{"formula": "trigonal HfCrN2", "sg": "P-3m1", "xc": "DFT (PBE)", "unit-cell volume (Z = 1) [Å³]": 42.80, "volume per atom [Å³]": 10.70}
{"formula": "monoclinic Ta8NbV5", "sg": "Pm", "xc": "PET-OMat-S (machine-learned potential)", "unit-cell volume [Å³]": 232.8, "number of atoms in the cell": 14, "volume per atom [Å³]": 16.63}